Calculated properties

Compound, Space group, Case, Theory, Remark, Result
rhombohedral RbK₂(CO₃)₂, R3̄m, -, HSE, -, theoretical bandgap 0.00 eV
tetragonal tantalum germanide (Ta₅Ge₃), I4/mcm, -, vdW-DF3-opt2, -, heat of formation -0.37 eV atom⁻¹
spinel Ho₂MgSe₄, -, -, r2SCAN+rVV10, -, vibrational contribution to the free energy at 50 K 26 meV atom⁻¹; vibrational contribution to the free energy at 100 K 20 meV atom⁻¹; vibrational contribution to the free energy at 200 K -3 meV atom⁻¹; vibrational contribution to the free energy at 298 K -37 meV atom⁻¹; vibrational contribution to the free energy at 600 K -186 meV atom⁻¹; vibrational contribution to the free energy at 1000 K -442 meV atom⁻¹
monoclinic rubidium chromium tin oxide (RbCr₂SnO₈), C2/m, -, r2SCAN+U, -, magnetic moment per atom 0.08 μB per atom
hexagonal NaSb₃F₁₀, P6₃, -, r²SCAN, -, band center of the strongest IR absorption 442 1/cm; band strength A of the most intense IR absorption 1169 km/mol; combined IR intensity of all vibrational modes 4250 km/mol; highest infrared-active longitudinal optical mode frequency 600 1/cm
zircon-type HfSiO₄, I4₁/amd, "interstitial H diffusion, q=-1", HSE, -, three-dimensional migration energy 0.45 eV
tetragonal CuInTeO₆, P4₂nm, -, r²SCAN, -, electron density-of-states effective mass 7.5 m₀; NC (300 K) 5.2e+20 cm⁻³; splitting between the lowest CB and the next like-spin CB 0.00 eV; hole mass 2.0 m₀; hole DOS effective mass 1.8 m₀; effective valence band density of states (300 K) 6.3e+19 cm⁻³
trigonal NiCu₂Zn₆ intermetallic, P3̄m1, -, r²SCAN, -, heat of formation -0.10 eV atom⁻¹
tetragonal V₄CoIr₅ intermetallic, P4/mmm, -, r2SCAN + SOC, -, orbital moment of Co for a-axis magnetisation 0.091 Bohr magnetons
tetragonal Y₂RuPt₃Ga₄ intermetallic, P4̄m2, -, r²SCAN, -, volume-normalized absorption cross section of a small nanosphere in water (400–700 nm) 20 μm²/μm³; volume-normalized absorption cross section of a small nanosphere in water (700–1350 nm) 5.8 μm²/μm³
LiTlInCl6, P312, -, r2SCAN+rVV10, -, DOS at the Fermi level (SOC included) 0.06 per eV per atom
FeVO₄-I, -, -, r2SCAN+U, without LO-TO splitting, ω_max(Γ) 1007 1/cm
rhombohedral Eu₂BN₂Br, R3̄m, temperature: 300 K, r²SCAN, -, lattice thermal conductivity (κl) along [100] 5.7 W m-1 K-1; lattice thermal conductivity along the b axis 5.7 W m-1 K-1; κL along c 2.7 W m-1 K-1
cubic BaSe (100) with an orthorhombic ZrO₂ (100) overlayer, -, -, r2SCAN+rVV10, -, W_sep 0.849 J/m2; shortest distance across the interface 2.56 Å; interface dipole potential step ΔV 1.51 eV
monoclinic vanadium tungsten antimonide (VWSb₄), Cm, -, GGA-PBEsol, -, lowest Γ-point phonon frequency excluding acoustic modes (imaginary reported as negative) 91.50 1/cm
tetragonal AgZn₂BO₄, I4̄2m, -, HSE, -, theoretical smallest valence-to-conduction band separation at the same k-point 3.11 eV; theoretical SOC-corrected band gap 2.09 eV
Cs2PbCu2Br6, C2/m, -, r2SCAN+rVV10, -, electron band mass 0.33 m₀
rhombohedral lanthanum gold oxide (LaAuO₂), R3̄m, -, LDA, -, lowest Γ-point phonon frequency excluding acoustic modes (imaginary reported as negative) 83.15 1/cm
Na3GdBr3Cl3, R3, -, r2SCAN+rVV10, -, effective valence band density of states (300 K) 2.2e+20 cm⁻³; spacing between the uppermost valence band and the next one of like spin 0.00 eV; splitting between the highest spin-up and highest spin-down valence states 0.05 eV
monoclinic RbNaTeBr₄Cl₂, C2, -, HLE16, -, mean electronic dielectric constant ε∞ 2.625; long-wavelength index of refraction (isotropic average) 1.620
cubic BeTe (110) covered by cubic Ge (110), -, -, HSE, this method missed its lab check, barrier height for electrons going from BeTe to Ge -0.72 eV
FeC4O4·2H2O, R-3, -, r2SCAN+U+rVV10, -, theoretical bandgap 2.37 eV
orthorhombic zirconium lead oxide (Zr₃PbO), Cmcm, -, r²SCAN, -, ε′(633 nm) 1.6; imaginary relative permittivity (2nk) at 633 nm 19
orthorhombic sodium lithium telluride (NaLiTe), Pnma, -, HSE06+D3, -, heat of formation -1.19 eV atom⁻¹
tetragonal yttrium tin carbide (Y₁₀Sn₄C₃), I4/mmm, -, r²SCAN, -, shear modulus of elasticity 54.3 GPa; elastic modulus (E) 133 GPa; negative ratio of transverse to axial strain 0.22; density ρ 5.58 g/cm³; bulk modulus 79.0 GPa; universal anisotropy index A^U 0.28
SrPtIn6, P4/mmm, "(100) surface, ending in 4 In over SrPtIn2", r²SCAN, -, vacuum work function 4.25 eV
tetragonal scandium gallium sulfide (Sc₅GaS₄), I4/m, -, r²SCAN, -, heat of formation -1.83 eV atom⁻¹
α-Al2O3, R-3c, C on O's site next to interstitial Cu, PBE0, C_O–Cu_i(+4) may not be converged; a level of C_O–Cu_i may be missing, "pair binding energy (C_O²⁺ + Cuᵢ²⁺ -> (C_O-Cuᵢ)⁴⁺, positive = bound) 0.29 eV"
K3BiPu2Te6, C2/m, -, r2SCAN+rVV10, -, electron band mass 13.00 m₀
C14H16O4Se, C2/c, -, r2SCAN+rVV10 shifted to the HSE06 gap, -, refractive index n (λ → ∞) 1.79; electronic contribution to the dielectric constant 3.21; optical constant n at 589 nm 1.83; birefringence Δn at long wavelengths 0.329; 589 nm birefringence 0.376; Vd 29
trigonal magnesium chromium fluoride (MgCrF₆), P312, "(112̄0) surface, 12.0 Å slab", GGA-PBEsol, -, DOS within ~0.2 eV of EF 0.740 states/eV per atom; degree of spin polarisation around EF 97.56 %; maximum spin magnetic moment on a single atom 1.808 Bohr magnetons
Ra3Fe2O6, I4/mmm, -, r2SCAN+U shifted to the HSE06 gap, -, direct absorption onset at α = 1 μm⁻¹ 3.50 eV; theoretical blueshift of the absorption onset from the bandgap 0.55 eV; direct absorption onset at α = 10 μm⁻¹ 3.90 eV; α_dir(589 nm) 0.00 per μm; theoretical maximum power conversion efficiency of a 0.5 μm thick solar cell from direct absorption 1.1 %